We ran GGA-PBE on ordered Mg3P0.5As1.5 (No. 166) and found that its cell volume V (hexagonal axes, 30 atoms) is 720.9 Å³. When Ta3Hg (No. 223) is calculated with HSE, the cell volume V is 146.5 Å³ and the number of atoms in the cell is 8. When ordered Al0.75Ga0.25H3 (No. 166) is calculated with r²SCAN, the cell volume V (hexagonal axes) is 554.2 Å³ and the number of atoms in the cell is 48. When CrMoN2 (No. 164) is calculated with GGA-PBEsol, the cell volume V is 35.42 Å³ and the number of formula units Z is 1. When TaNbSe5 (No. 6) is calculated with SevenNet-0 (machine-learned potential), the cell volume V (Z = 1) is 207.3 Å³. We ran r2SCAN+U on Sr16V7WO32 (P-1) and found that its cell volume V (Z = 1) is 748.7 Å³ and its volume per atom is 13.37 Å³. When PtSi (platinum silicide) (No. 198) is calculated with GGA-PBEsol, the cell volume V (8 atoms) is 117.6 Å³ and the volume per atom is 14.71 Å³. When KBa2Au3 (No. 164) is calculated with GGA-PBE, the cell volume V (Z = 1) is 193.3 Å³. When HfZr3Ti2N6 (No. 38) is calculated with GGA-PBE, the cell volume V (Z = 2) is 272.6 Å³ and the volume per atom is 11.36 Å³. We ran GGA-PBEsol on cubic rubidium sulphide and found that its cell volume V is 451.8 Å³ and its number of atoms in the cell is 12. We ran LDA on Ge2Sn (No. 119) and found that its cell volume V is 305.0 Å³, its number of formula units Z is 4 and its volume per atom is 25.42 Å³. When ZrIrAuIn (No. 216) is calculated with HSE, the cell volume V (Z = 4) is 291.7 Å³.